VRh2Al3 [P4/mmm] was studied in DFT-r2SCAN, where its free-carrier plasma energy without interband screening equals 3.13 eV, its smallest principal Drude plasma energy ħω_p equals 2.44 eV, its lowest plasmon excitation energy equals 19.41 eV, its total solar absorptance of an opaque surface equals 48 %, its visible transmittance T$_{vis}$ at a film thickness of 10 nm equals 24 % and its width of the energy range where the principal components of Re ε differ in sign equals 0.00 eV.

zircon-type samarium arsenate was studied in DFT-HSE06, where its electronic part of the relative permittivity (ε$_{el}$) equals 3.21, its refractive index equals 1.79, its Δn equals 0.108, its sub-gap reflectivity R equals 0.081 and its electronic contribution to the polarizability equals 8.40 Å³ per formula unit.